With r²SCAN+rVV10, we obtain for InTaSe₄ (space group C2/m, No. 12) a magnitude of C_Q(Ta) of 635 MHz and a position of the highest-frequency peak in the tantalum NQR spectrum of 125 MHz.
Calculations on SrCaCuF₆ (space group P3̄1c, No. 163) with r2SCAN yield an energy above hull (E_hull) of 105 meV atom⁻¹, a cohesive energy of the solid of 4.80 eV per atom and a calculated density of 3.64 g/cc.